DFT results

ZnSe(110) on RbO(011) by r2SCAN+rVV10 => interfacial work of separation 0.20 J/m2, minimum atom–atom distance between film and substrate 3.36 Å, interfacial dipole energy 1.70 eV
MgB7 (magnesium heptaboride) [C2/m, No. 12], Te_Mg center (12-fold site), on 1 of 8 sublattice sites by HSE06 => substitution energy 8.65 eV
Sn4Rh6B [P6_3/mmc, No. 194] by r2SCAN => spectral width of the hyperbolic regime 0.00 eV, average imaginary part of the interband relative permittivity (800–2500 nm) 33
SiB3 (silicon triboride) [Imma, No. 74], hole-type charge carriers by r2SCAN + SOC => Seebeck coefficient at 900 K and a carrier concentration of 1e+18 cm⁻³ 721 μV/K, Seebeck coefficient at 900 K and a carrier concentration of 1e+19 cm⁻³ 524 μV/K, Seebeck coefficient at 900 K and a carrier concentration of 1e+20 cm⁻³ 332 μV/K, Seebeck coefficient at 900 K and a carrier concentration of 1e+21 cm⁻³ 171 μV/K